Simulation summary

Crystal & Symmetry & Method & Result \\
\hline
In4TeSe2S & Cm & revPBE & conventional cell volume 501.4 Å³; number of formula units Z 2; volume per atom 31.34 Å³ \\
Cu3O4 & Fm-3m & r²SCAN & cell volume V (Z = 8) 700.0 Å³; volume per atom 12.50 Å³ \\
Nb2NiB2H & P4/mbm & r²SCAN & volume of the unit cell (Z = 2) 115.3 Å³; volume per atom 9.610 Å³ \\
V4AuAl3 & Immm & r²SCAN & unit cell volume (Z = 2) 232.2 Å³ \\
Co2GeO4 & Fd-3m & r²SCAN & unit cell volume (Z = 8) 575.1 Å³; volume per atom 10.27 Å³ \\
MgZnO2 & P3m1 & PBEsol+U & unit cell volume 47.57 Å³; number of atoms in the cell 4; volume per atom 11.89 Å³ \\
2H-WSSe & - & CHGNet 0.3.0+D3(BJ) (machine-learned potential) & cell volume V (Z = 2) 111.8 Å³ \\
W2CuPt & P4/mmm & GGA-PBEsol & unit cell volume 57.55 Å³; number of atoms in the cell 4 \\